First-principles data

Task: estimate the DFT (r2SCAN) result for Cu₃Te₂S₂ in C2/m.
Answer: width of hyperbolic range 0.00 eV and mean interband ε2 from 800 to 2500 nm 21

Q: What does r²SCAN+rVV10 give for Cs₂TlAg₂Br₇ in I4/mmm?
A: The width of hyperbolic range is 0.52 eV and the mean interband ε2 from 800 to 2500 nm is 5.4.

Task: estimate the DFT (r2SCAN) result for Y3Cu6Ga5 in Immm.
Answer: width of hyperbolic range 0.00 eV and mean interband ε2 from 800 to 2500 nm 39

Q: What does DFT (r2SCAN) give for CrFe₂Rh in Pmm2?
A: The width of hyperbolic range is 0.00 eV and the mean interband ε2 from 800 to 2500 nm is 49.

Task: estimate the DFT (r2SCAN) result for Sr₂IrPdIn₄ in Amm2.
Answer: width of hyperbolic range 0.00 eV and mean interband ε2 from 800 to 2500 nm 30

Task: estimate the DFT (r2SCAN) result for Mg₂Ni₃Ge₂ in Pmma.
Answer: width of hyperbolic range 0.00 eV and mean interband ε2 from 800 to 2500 nm 34

Task: estimate the DFT (r2SCAN) result for Mg₃ZrIn₄ in I4/mmm.
Answer: width of hyperbolic range 0.00 eV and mean interband ε2 from 800 to 2500 nm 48

Q: What does DFT (r2SCAN) give for Sc₂Ir₂Ga₃Al in Cm?
A: The width of hyperbolic range is 0.00 eV and the mean interband ε2 from 800 to 2500 nm is 32.

Q: What does DFT (r2SCAN) give for ScZrAu2 in P4/mmm?
A: The width of hyperbolic range is 0.00 eV and the mean interband ε2 from 800 to 2500 nm is 35.

Task: estimate the DFT (r2SCAN) result for ScMgGa3 in Cmcm.
Answer: width of hyperbolic range 0.05 eV and mean interband ε2 from 800 to 2500 nm 48

Task: estimate the DFT (r2SCAN) result for Mg₂NiIn₈ in P4/mmm.
Answer: width of hyperbolic range 0.00 eV and mean interband ε2 from 800 to 2500 nm 74

Q: What does DFT (r2SCAN) give for Y₂Pd₃GaAl₄ in P-4m2?
A: The width of hyperbolic range is 0.00 eV and the mean interband ε2 from 800 to 2500 nm is 37.

Task: estimate the DFT (r2SCAN) result for Mg3TiPt12 in P4/mmm.
Answer: width of hyperbolic range 0.00 eV and mean interband ε2 from 800 to 2500 nm 42

Q: What does DFT (r2SCAN) give for Sc₃RhO in Cmcm?
A: The width of hyperbolic range is 0.00 eV and the mean interband ε2 from 800 to 2500 nm is 30.

Task: estimate the DFT (r2SCAN) result for CaYAg₂ in P4/mmm.
Answer: width of hyperbolic range 0.00 eV and mean interband ε2 from 800 to 2500 nm 24

Q: What does DFT (r2SCAN) give for CaLa2Zn8 in Immm?
A: The width of hyperbolic range is 0.00 eV and the mean interband ε2 from 800 to 2500 nm is 49.